* BN (space group P63/mmc), carriers: holes: PBEsol, with the gap widened to HSE06's electronic permittivity with the gap widened to HSE06's 3.5, static permittivity with the gap widened to HSE06's 4.8